Computed values

* tetragonal BaCu2GaS4 [I-42m, no. 121]: r²SCAN (remark: metallic, and in good metals electrons carry most of the heat) B/G ratio 2.82, speed of longitudinal sound waves 4.52 km s⁻¹, transverse sound velocity 2.22 km s⁻¹, mean acoustic wave velocity 2.49 km s⁻¹, Debye temperature TD 268 K, lower limit of lattice thermal conductivity 0.65 W/m·K